DFT results

PBEsol on HSE06 bands+SOC predicts that electrons in CdAs2 (I4122) has a 300 K charge-carrier drift mobility parallel to the a-axis of 250 cm2/V·s and a μ_drift (∥ c, 300 K) of 720 cm2/V·s.

PBEsol on HSE06 bands+SOC gives electrons in CdSiP2 (I-42d) a carrier drift mobility (300 K) of 520 cm2/V·s, a μw (300 K) of 110 cm2/V·s, a D(300 K) of 13 cm²/s, a carrier momentum relaxation time τm at room temperature of 100 fs, a relative contribution of the acoustic branches to electrical resistivity (nearest 5%) of 20 and a conductivity effective mass m*c at room temperature of 0.36 mₑ.